1. Er(SeO3)Cl (Pnma), (010) surface, ending in O over ErSeOCl: r2SCAN surface energy 0.48 J/m2
2. monoclinic Ba$_{5}$SrS$_{6}$ (#12), hole transport: HSE06+SOC Seebeck coefficient at 300 K (doping 1e+18 per cm³) 585 μV/K, Seebeck coefficient at 300 K (doping 1e+19 per cm³) 388 μV/K, Seebeck coefficient at 300 K (doping 1e+20 per cm³) 210 μV/K, Seebeck coefficient at 300 K (doping 1e+21 per cm³) 104 μV/K
3. tetragonal TiV$_{3}$(001) slab (#129): PBEsol work function 3.59 eV
4. triclinic Rh(SO$_{4}$)F (#2): r2SCAN elastic constant (C44) 73.0 GPa, elastic constant (C55) 45.6 GPa, elastic constant (C66) 30.5 GPa, elastic constant (C14) -18.6 GPa, elastic constant (C15) 2.6 GPa, elastic constant (C16) -11.3 GPa
5. orthorhombic strontium niobium oxynitride (SrNbO$_{2}$N) (#46): r2SCAN (remark: signs depend on the cell's orientation) second-harmonic coefficient (d33) -16.3 pm/V, second-harmonic coefficient (d32) -10.4 pm/V, second-harmonic coefficient (d31) 6.71 pm/V
6. monoclinic Gd$_{2}$W$_{2}$O$_{9}$ (#14): r2SCAN mean phonon frequency (Gd) 123 cm-1, mean phonon frequency (W) 199 cm-1, mean phonon frequency (O) 458 cm-1
7. rhombohedral Gd$_{2}$(C$_{3}$H$_{2}$O$_{6}$)$_{3}$·6H$_{2}$O (#155): r2SCAN+rVV10 and HSE06 static permittivity 4.7
8. monoclinic C$_{3}$BrN (#11), P = 3 GPa: HSE06+BSE binding energy of the lowest direct exciton 1.543 eV, refractive index at 589 nm with excitons 2.257
9. orthorhombic germanium disulfide: r2SCAN+rVV10 gap slope with pressure -5.9 meV/GPa, calculated gap slope with log volume 0.12 eV, calculated least direct gap slope with log volume 0.23 eV, hydrostatic bulk modulus 20.3 GPa; vs experimental value: GeS2 (amorphous): bulk modulus = 13.5 GPa
10. tetragonal MgRhIn$_{4}$ (#140): r2SCAN interband ε2 (3 eV) 18, interband ε2 (5 eV) 5.3
11. orthorhombic Ba$_{4}$RhSbO$_{8}$ (#65), vacancy on the O sublattice ($\mathrm{V_{O}}$), lattice site 4j, frac. coords. 0 0.35 0.5, grown under conditions where the defect forms most readily: r2SCAN with HSE06 band edges formation energy with Fermi level in mid gap 1.69 eV
12. tetragonal CuCoCrO$_{4}$ (#91): r2SCAN+U other spins edge below the valence band top 0.54 eV, other spins edge above the conduction band bottom 2.57 eV
13. monoclinic BaCa$_{2}$MnCl$_{8}$ (#10): r2SCAN+U+rVV10 mean electron mass 3.10 m_e
14. trigonal GeSi$_{6}$C (#156): revTPSS density of states within about 0.2 eV of the Fermi level 0.109 states/eV per atom
15. lead(111) [Fm-3m]/praseodymium oxytelluride (101) [I4/mmm]: r2SCAN+rVV10 (remark: this method failed a lab check: work of separation) work of separation 0.63 J/m²
16. LaMg3Ir2 (C2/m): r2SCAN mean Bader basin volume (La) 22.7 Å³, mean Bader basin volume (Mg) 7.0 Å³, mean Bader basin volume (Ir) 40.4 Å³
17. trigonal TiNbC (#156): r2SCAN net moment 0.23 μB/atom
18. rhombohedral La$_{11}$Mn$_{3}$C$_{18}$ (#148): r2SCAN bulk modulus 106 GPa
19. BaCaMg2Si2 (P-3m1): r2SCAN rms displacement along one axis at 298 K (Ba) 0.112 Å, rms displacement along one axis at 298 K (Ca) 0.117 Å, rms displacement along one axis at 298 K (Mg) 0.129 Å, rms displacement along one axis at 298 K (Si) 0.102 Å
20. orthorhombic LiLa$_{2}$ScS$_{5}$ (#36): HSE06 calculated band gap 1.61 eV
21. orthorhombic vanadium monosulfide (VS) (#63): r2SCAN percent change of axes for 1 percent of volume (a) 0.42, percent change of axes for 1 percent of volume (b) 0.38, percent change of axes for 1 percent of volume (c) 0.20
22. monoclinic RhPd$_{5}$Pt$_{4}$ (#12): r2SCAN electrons per atom (filled shells, Rh 4d) 8.1, band centre from the Fermi level (filled shells, Rh 4d) -2.72 eV, electrons per atom (filled shells, Pd 4d) 9.2, band centre from the Fermi level (filled shells, Pd 4d) -2.70 eV, electrons per atom (filled shells, Pt 5d) 8.9, band centre from the Fermi level (filled shells, Pt 5d) -3.32 eV
23. α-bismuth oxide, Zr atom occupying a Bi lattice site ($\mathrm{Zr_{Bi}}$), 4e site (0.46, 0.54, 0.72): r2SCAN with HSE06 band edges (remark: further charges may be stable) transition level above valence band (+1/-1) 2.74 eV, transition level below conduction band (+1/-1) 0.63 eV
24. CaAg6F8 (R-3): r2SCAN (remark: without LO-TO splitting) top optical phonon 365 cm-1